Calculated properties

PBEsol run on Ru2LaSiAs [I4mm, tetragonal] finished: unit cell volume = 176.9 Å³, number of formula units Z = 2, volume per atom = 17.69 Å³
r2SCAN run on Li4Mg4Sn3 [P-3m1] finished: unit cell volume = 224.5 Å³, number of atoms in the cell = 11, volume per atom = 20.41 Å³
MACE-MPA-0 (machine-learned potential) run on SnTiO4 [I41md] finished: cell volume V (Z = 4) = 279.4 Å³
CHGNet 0.3.0 (machine-learned potential) run on NiCuO2 [C2/m, monoclinic] finished: unit-cell volume = 88.78 Å³, number of formula units Z = 2
r2SCAN run on SrLaMo [P4/nmm] finished: unit-cell volume (Z = 10) = 1110 Å³
r2SCAN run on Ta8NbMo2 [C2/m] finished: conventional cell volume = 385.9 Å³, number of formula units Z = 2, volume per atom = 17.54 Å³
r²SCAN+D3(BJ)+SOC run on SrAg [Pm-3m] finished: cell volume V = 57.40 Å³, number of formula units Z = 1
r2SCAN run on Al4Ir2RhTi [R-3m, rhombohedral] finished: cell volume V (hexagonal axes) = 334.6 Å³, number of formula units Z = 3, volume per atom = 13.94 Å³